Computed values

According to isotropic Eliashberg theory in r²SCAN, C54 TiSi2 (spin-orbit: if heavy) has a superconducting temperature by isotropic Eliashberg theory in r2SCAN, with any correction for spin-orbit coupling of 0.0 K.

At the isotropic Eliashberg theory in r²SCAN level, rocksalt ScS (Fm-3m) (spin-orbit: if heavy) shows a superconducting temperature by isotropic Eliashberg theory in r2SCAN, with any correction for spin-orbit coupling of 8.5 K.

According to isotropic Eliashberg theory in r²SCAN, monoclinic Cu5Ba7 (C2/m) has a superconducting temperature by isotropic Eliashberg theory in r2SCAN, with any correction for spin-orbit coupling of 0.4 K.